DFT results

optB88-vdW run on 1T-TiS₂, Zr on the Ti site (ZrTi), substitution level 1/9 (remark: doubtful: it includes the strain energy of another functional's geometry) finished: substitutional energy = -0.50 eV
HSE06 run on Cd₂HgZnTe₄ (No. 38), Cu on the Zn site (CuZn), substitution level 1/4 (remark: doubtful: it includes the strain energy of another functional's geometry) finished: substitutional energy = 1.50 eV
r2SCAN run on Mg₂WMoO₆ (No. 146), N on the O site (NO) (site 2 of 2), substitution level 1/24 finished: substitutional energy = 2.39 eV
r2SCAN run on La₂Pd₆B (No. 166), Al on the B site (AlB), substitution level 1/4 finished: substitutional energy = -1.24 eV
r2SCAN run on NaHgPO₄ (No. 63), Ge on the P site (GeP), substitution level 1/4 finished: substitutional energy = 5.44 eV
PBEsol run on InGa₃Al₄N₈ (No. 156), Zn on the Al site (ZnAl) (site 4 of 4), substitution level 1/12 finished: substitutional energy = 4.20 eV
r2SCAN+SOC run on A15 Nb3Sn (Pm-3n), Pd substituting for Sn, 1 in 8 finished: substitutional energy = 0.60 eV
r2SCAN run on NiAu3 (C2/m), Mn substituting for Ni, 1 in 8 (remark: doubtful: it includes the strain energy of another functional's geometry) finished: substitutional energy = -1.26 eV
PET-OMat-S (machine-learned potential) run on CsLaTe₂ (No. 166), S on the Te site (STe), substitution level 1/14 finished: substitutional energy = -0.63 eV
LDA run on Cu₃AsSe₄ (No. 215), P on the Se site (PSe), substitution level 1/16 (remark: doubtful: it includes the strain energy of another functional's geometry) finished: substitutional energy = 0.52 eV
LDA run on Ta₃AsP₂ (No. 187), Bi on the P site (BiP), substitution level 1/8 (remark: doubtful: it includes the strain energy of another functional's geometry) finished: substitutional energy = 4.30 eV
optPBE-vdW run on La₃HfBi₅ (No. 193), Zr on the La site (ZrLa), substitution level 1/12 (remark: doubtful: it includes the strain energy of another functional's geometry) finished: substitutional energy = 2.35 eV
PBEsol run on MnNi6Zn (P4/mmm), Al substituting for Zn, 1 in 4 finished: substitutional energy = -1.23 eV
HSE06 run on Cu₂CdGeTe₄ (No. 121), Ni on the Cd site (NiCd), substitution level 1/4 (remark: doubtful: it includes the strain energy of another functional's geometry) finished: substitutional energy = 0.92 eV
r2SCAN run on Ga₅Al₃PAs₇ (No. 1), Bi on the As site (BiAs) (site 6 of 7), substitution level 1/14 finished: substitutional energy = 1.68 eV
LDA run on Ga₃NAs₂ (No. 20), Pb on the Ga site (PbGa) (next to 2 N), substitution level 1/12 (remark: doubtful: it includes the strain energy of another functional's geometry) finished: substitutional energy = 1.87 eV
TM run on Ti10Sn7 (P-31m), Hf substituting for Ti (14-fold site), 1 in 20 (remark: doubtful: it includes the strain energy of another functional's geometry) finished: substitutional energy = 0.06 eV
BLYP run on L12 VCo₃, Hf on the vanadium site (Hf_V), substitution level 1/8 (remark: doubtful: it includes the strain energy of another functional's geometry) finished: substitutional energy = -0.20 eV
r2SCAN+rVV10 run on Fr₂ThAt₆ (No. 225), I on the At site (IAt), substitution level 1/24 (remark: doubtful: it includes the strain energy of another functional's geometry) finished: substitutional energy = -0.39 eV
BLYP+D3 run on CdZn₅Te₆ (No. 115), Ga on the Zn site (GaZn) (site 3 of 3), substitution level 1/10 (remark: doubtful: it includes the strain energy of another functional's geometry) finished: substitutional energy = 0.42 eV
PBEsol run on TaFeRhZn (No. 216), Sn on the Ta site (SnTa), substitution level 1/8 finished: substitutional energy = 0.83 eV
SevenNet-l3i5 (machine-learned potential) run on HfWRuC (P-6m2), Cr substituting for W, 1 in 8 finished: substitutional energy = -0.10 eV
r2SCAN run on CuMoO4-III (P-1), Ru substituting for Mo, 1 in 4 (remark: not the ground state; doubtful) finished: substitutional energy = 4.98 eV
vdW-DF-C09 run on Ge₁₁SiC₄ (No. 6), N on the C site (NC) (site 1 of 4), substitution level 1/8 (remark: doubtful: it includes the strain energy of another functional's geometry) finished: substitutional energy = -0.74 eV
HSE06 run on BaCaNi2Si2 (P4mm), Lu substituting for Ba, 1 in 4 finished: substitutional energy = -0.34 eV
r2SCAN run on TiVAl₂ (No. 123), Sc on the Ti site (Sc_Ti), substitution level 1/9 finished: substitutional energy = 0.34 eV
r2SCAN+D3(BJ)-ATM run on tetragonal SrTiO3 (I4/mcm), Ir substituting for Ti, 1 in 8 finished: substitutional energy = 8.05 eV
r2SCAN+rVV10 run on ScCoSn4 (Fmmm), Fe substituting for Co, 1 in 4 (remark: doubtful: the cells may be in different spin or electronic states, so their differences needn't come from the stated change) finished: substitutional energy = 0.28 eV
GAM run on delta′-NbN (P63/mmc), Si substituting for Nb, 1 in 18 (remark: doubtful: it includes the strain energy of another functional's geometry) finished: substitutional energy = 3.46 eV
TM run on GaSe (P-6m2), Hf substituting for Ga (site 1 of 2), 1 in 16 (remark: doubtful: it includes the strain energy of another functional's geometry) finished: substitutional energy = 1.16 eV
PBEsol run on C15 YbCo₂, Mn on the Co site (MnCo), substitution level 1/16 finished: substitutional energy = 0.29 eV
r2SCAN+D3(BJ)-ATM run on Hg₇Se₂Te₅ (No. 1), Sb on the Hg site (SbHg) (site 5 of 7), substitution level 1/14 finished: substitutional energy = 1.39 eV